Calculated properties

At the LAK level, IrRhZnAl [F4̄3m] (-2.4% biaxial strain in (110), no Poisson relaxation) shows a density of states within about 0.2 eV of the Fermi level of 0.219 states/eV per atom and a mean Fermi velocity of 10.27 10⁵ m/s.

According to r2SCAN meta-GGA, FePt₂Zn [P4/mmm] (-1.2% (001) biaxial strain) has a density of states within about 0.2 eV of the Fermi level of 0.396 states/eV per atom, a mean Fermi velocity of 6.686 10⁵ m/s, a spin polarisation near the Fermi level of -38.91 %, a largest spin moment on one atom of 3.264 μB, an energy relative to the unstrained cell of 3.347 meV/atom and a mean in-plane stress, positive in tension of -3.014 GPa.

According to DFT (PBEsol), HfB₁₂(0 0 1) [Fm3̄m] (11.0 Å thick film) has a density of states within about 0.2 eV of the Fermi level of 0.158 states/eV per atom.

According to r2SCAN+rVV10, IrCuAl₂ [P6̄m2] has a density of states within about 0.2 eV of the Fermi level of 0.515 states/eV per atom, a mean Fermi velocity of 5.233 10⁵ m/s, a Drude plasma energy (mean over directions) of 6.677 eV, a Drude plasma energy (in the basal plane) of 5.840 eV, a Drude plasma energy (along c) of 8.095 eV and a resistivity times mean free path, ρλ (mean over directions) of 8.186 10⁻¹⁶ Ω m².

According to DFT (PBEsol), Zr₄PdAu [I422] has a density of states within about 0.2 eV of the Fermi level of 1.037 states/eV per atom, a shear modulus (Hill average) of 29.06 GPa, a Young's modulus (Hill average) of 81.38 GPa, an elastic constant C11 of 186.4 GPa, an elastic constant C12 of 123.4 GPa and an elastic constant C13 of 95.93 GPa.

According to DFT (PBEsol), Zr₂CoNiSb₂ [P4̄m2] has a density of states within about 0.2 eV of the Fermi level of 0.443 states/eV per atom, a shear modulus (Hill average) of 75.89 GPa, a Young's modulus (Hill average) of 193.5 GPa, an elastic constant C11 of 239.3 GPa, an elastic constant C12 of 109.9 GPa and an elastic constant C13 of 80.48 GPa.

At the DFT (PBEsol) level, WInO4 [Cmmm] (-2% uniaxial strain along [010]) shows a density of states within about 0.2 eV of the Fermi level of 0.214 states/eV per atom, an energy relative to the unstrained cell of 4.334 meV/atom and a uniaxial stress, positive in tension of -5.543 GPa.

At the DFT (PBEsol) level, CdY₂Cu₂ [P4/mbm] shows a density of states within about 0.2 eV of the Fermi level of 0.868 states/eV per atom.

According to HSE06 hybrid DFT, Nb₅Sn [Cmmm] has a density of states within about 0.2 eV of the Fermi level of 0.620 states/eV per atom, a shear modulus (Hill average) of 58.38 GPa, a Young's modulus (Hill average) of 157.7 GPa, a Poisson's ratio (Hill average) of 0.351, a longitudinal speed of sound in a polycrystal of 5.370 km/s and a transverse speed of sound in a polycrystal of 2.574 km/s.

According to DFT (PBEsol), Pd5Hf [Cmmm] has a density of states within about 0.2 eV of the Fermi level of 0.452 states/eV per atom.

According to revTPSS, PdNi₂Al [P4/mmm] has a density of states within about 0.2 eV of the Fermi level of 0.734 states/eV per atom, a mean Fermi velocity of 2.900 10⁵ m/s, a spin polarisation near the Fermi level of -56.51 % and a largest spin moment on one atom of 0.356 μB.

At the HSEsol level, LaNiAl [C2/m] shows a density of states within about 0.2 eV of the Fermi level of 0.367 states/eV per atom.

According to DFT-LDA, Sc₄BiTe₄ [C2/m] has a density of states within about 0.2 eV of the Fermi level of 0.386 states/eV per atom.

At the DFT (PBEsol) level, W₃Ru [Pm3̄m] shows a density of states within about 0.2 eV of the Fermi level of 0.954 states/eV per atom, a mean Fermi velocity of 5.929 10⁵ m/s, a Drude plasma energy (mean over directions) of 8.250 eV and a resistivity times mean free path, ρλ (mean over directions) of 4.982 10⁻¹⁶ Ω m².

At the r2SCAN meta-GGA level, CdSnPAs [R3m] shows a density of states within about 0.2 eV of the Fermi level of 0.057 states/eV per atom.

At the r2SCAN meta-GGA level, NbCuTe₂(0 0 1) [P2₁/m] (20.6 Å thick film) shows a density of states within about 0.2 eV of the Fermi level of 0.286 states/eV per atom.

At the HSE06 hybrid DFT level, Y2Pt3PdZn2 [P3m1] shows a density of states within about 0.2 eV of the Fermi level of 0.303 states/eV per atom.

At the HSE06 hybrid DFT level, HfZr4N5 [I4/mmm] (+2.4% biaxial strain in the (001) plane) shows a density of states within about 0.2 eV of the Fermi level of 0.288 states/eV per atom.

At the HSE06 hybrid DFT level, WNi₂(101̄0) [P6/mmm] (7.0 Å thick film) shows a density of states within about 0.2 eV of the Fermi level of 0.696 states/eV per atom.

At the TM level, C15 ZrCo₂ [Fd3̄m] shows a density of states within about 0.2 eV of the Fermi level of 1.264 states/eV per atom.

At the WC level, FePt6Ni [P4/mmm] (+2% biaxial strain in the (001) plane) shows a density of states within about 0.2 eV of the Fermi level of 1.148 states/eV per atom, a spin polarisation near the Fermi level of -23.21 % and a largest spin moment on one atom of 3.197 μB.

According to r2SCAN meta-GGA, Ca2AgAl7 [P-4m2] (on the lattice of La2AgAl7) has a density of states within about 0.2 eV of the Fermi level of 0.251 states/eV per atom.

At the HISS level, BaRh₂As₂ [I4/mmm] (lattice parameters set to BaRh₂P₂ values) shows a density of states within about 0.2 eV of the Fermi level of 0.363 states/eV per atom.

At the DFT-LDA level, Ti₄Si₃Ge [P2/m] (+3% uniaxial strain parallel to [100]) shows a density of states within about 0.2 eV of the Fermi level of 0.589 states/eV per atom.